At the r²SCAN level, CaAuSb [P6_3mc] shows a shear modulus μ of 28.8 GPa, a modulus of elasticity in tension of 72.4 GPa, a Poisson's ratio ν of 0.26, a ρ_calc of 7.90 g/cc, a bulk modulus (K) of 37.3 GPa and an A^U of 1.3.